formula, symmetry, method, result
Ba6SnTe3I2, "C2/m, no. 12", r2SCAN+rVV10, number of 5p electrons per barium atom in filled states 6.0; VBM-referenced center of mass of the occupied Ba 5p partial DOS -14.10 eV; number of 5s electrons per tin atom in filled states 1.7; VBM-referenced center of mass of the occupied Sn 5s partial DOS -5.74 eV; number of 5p electrons per tin atom in filled states 4.6; VBM-referenced center of mass of the occupied Sn 5p partial DOS -0.23 eV
Sr3LaPd4, "P4/mmm, no. 123", DFT (r2SCAN), number of 5d electrons per lanthanum atom in filled states 2.2; barycentre of the filled part of the La 5d band referenced to the Fermi energy -2.51 eV; number of 4f electrons per lanthanum atom in filled states 0.2; barycentre of the filled part of the La 4f band referenced to the Fermi energy -2.57 eV; number of 4d electrons per palladium atom in filled states 9.6; barycentre of the filled part of the Pd 4d band referenced to the Fermi energy -2.72 eV
Yb2Tl, Pnma, DFT (r2SCAN), number of 5d electrons per ytterbium atom in filled states 1.5; barycentre of the filled part of the Yb 5d band referenced to the Fermi energy -2.27 eV; number of 4f electrons per ytterbium atom in filled states 13.8; barycentre of the filled part of the Yb 4f band referenced to the Fermi energy -0.31 eV; number of 6s electrons per thallium atom in filled states 1.1; barycentre of the filled part of the Tl 6s band referenced to the Fermi energy -6.87 eV
Ba2RhTeO6, "R-3m, no. 166", DFT (r2SCAN), number of 5p electrons per tellurium atom in filled states 1.4; VBM-referenced center of mass of the occupied Te 5p partial DOS -7.43 eV; number of 2p electrons per oxygen atom in filled states 5.0; VBM-referenced center of mass of the occupied O 2p partial DOS -4.50 eV
Ni7Al, Fm-3m, DFT (r2SCAN), number of 3d electrons per nickel atom in filled states 8.8; barycentre of the filled part of the Ni 3d band referenced to the Fermi energy -2.24 eV; number of 3p electrons per aluminum atom in filled states 2.6; barycentre of the filled part of the Al 3p band referenced to the Fermi energy -4.48 eV
HfVCr4, "F-43m, no. 216", DFT (r2SCAN), number of 5d electrons per hafnium atom in filled states 3.1; barycentre of the filled part of the Hf 5d band referenced to the Fermi energy -2.17 eV; number of 3d electrons per vanadium atom in filled states 3.8; barycentre of the filled part of the V 3d band referenced to the Fermi energy -1.61 eV; number of 3d electrons per chromium atom in filled states 5.2; barycentre of the filled part of the Cr 3d band referenced to the Fermi energy -2.01 eV
Pd8In2Sn, "C2/m, no. 12", DFT (r2SCAN), number of 5s electrons per tin atom in filled states 1.3; barycentre of the filled part of the Sn 5s band referenced to the Fermi energy -8.17 eV; number of 5p electrons per tin atom in filled states 2.5; barycentre of the filled part of the Sn 5p band referenced to the Fermi energy -4.07 eV
La2MgAu4Si3, "P-4m2, no. 115", DFT (r2SCAN), number of 3p electrons per silicon atom in filled states 3.2; barycentre of the filled part of the Si 3p band referenced to the Fermi energy -3.37 eV
Cu11As3, Amm2, DFT (r2SCAN), number of 3d electrons per copper atom in filled states 9.8; barycentre of the filled part of the Cu 3d band referenced to the Fermi energy -3.28 eV; number of 4s electrons per arsenic atom in filled states 1.8; barycentre of the filled part of the As 4s band referenced to the Fermi energy -11.71 eV; number of 4p electrons per arsenic atom in filled states 4.1; barycentre of the filled part of the As 4p band referenced to the Fermi energy -4.80 eV
KBiP4O12, P21/c, DFT (r2SCAN), number of 3p electrons per potassium atom in filled states 6.0; VBM-referenced center of mass of the occupied K 3p partial DOS -11.15 eV; number of 6s electrons per bismuth atom in filled states 1.9; VBM-referenced center of mass of the occupied Bi 6s partial DOS -7.16 eV; number of 6p electrons per bismuth atom in filled states 1.1; VBM-referenced center of mass of the occupied Bi 6p partial DOS -4.81 eV
Pu2N2F, "C2/m, no. 12", DFT (r2SCAN), number of 6d electrons per plutonium atom in filled states 1.5; VBM-referenced center of mass of the occupied Pu 6d partial DOS -3.72 eV; number of 5f electrons per plutonium atom in filled states 5.0; VBM-referenced center of mass of the occupied Pu 5f partial DOS -1.42 eV; number of 2p electrons per nitrogen atom in filled states 3.8; VBM-referenced center of mass of the occupied N 2p partial DOS -3.28 eV
LiVH4P4O14, "P-1, no. 2", r2SCAN+U+rVV10, number of 3d electrons per vanadium atom in filled states 3.0; VBM-referenced center of mass of the occupied V 3d partial DOS -2.13 eV; number of 1s electrons per hydrogen atom in filled states 0.3; VBM-referenced center of mass of the occupied H 1s partial DOS -8.85 eV; number of 3p electrons per phosphorus atom in filled states 1.0; VBM-referenced center of mass of the occupied P 3p partial DOS -6.96 eV
YCoSb2, "P4/nmm, no. 129", DFT (r2SCAN), number of 4d electrons per yttrium atom in filled states 2.2; barycentre of the filled part of the Y 4d band referenced to the Fermi energy -2.81 eV; number of 3d electrons per cobalt atom in filled states 8.0; barycentre of the filled part of the Co 3d band referenced to the Fermi energy -2.00 eV; number of 5s electrons per antimony atom in filled states 1.6; barycentre of the filled part of the Sb 5s band referenced to the Fermi energy -9.83 eV
SrMgCu, P-62m, DFT (r2SCAN), number of 3d electrons per copper atom in filled states 9.9; barycentre of the filled part of the Cu 3d band referenced to the Fermi energy -2.88 eV
Li2Fe2TiO5, "P1, no. 1", r2SCAN+U, number of 3d electrons per iron atom in filled states 6.2; VBM-referenced center of mass of the occupied Fe 3d partial DOS -3.73 eV; number of 3d electrons per titanium atom in filled states 2.0; VBM-referenced center of mass of the occupied Ti 3d partial DOS -4.90 eV; number of 2p electrons per oxygen atom in filled states 5.2; VBM-referenced center of mass of the occupied O 2p partial DOS -4.15 eV
thiourea (CH4N2S), Pnma, r2SCAN+rVV10, number of 2p electrons per carbon atom in filled states 1.9; VBM-referenced center of mass of the occupied C 2p partial DOS -6.30 eV; number of 1s electrons per hydrogen atom in filled states 0.5; VBM-referenced center of mass of the occupied H 1s partial DOS -8.31 eV; number of 2p electrons per nitrogen atom in filled states 4.0; VBM-referenced center of mass of the occupied N 2p partial DOS -6.11 eV